According to mBEEF, Ga3CuPd4Ce2 (P-4m2) (remark: another spin order may be lower) has a net moment of 2.29 μB per formula unit. According to r²SCAN, TaLi2RbO4 (Ama2) has a net magnetic moment per formula unit of 0.00 μB. At the r2SCAN+U level, MnCoB2O5 (P-1) shows a total magnetic moment of 0.00 μB/formula unit. According to r²SCAN, InMgN (P4/nmm) has a net magnetic moment per formula unit of 0.00 μB.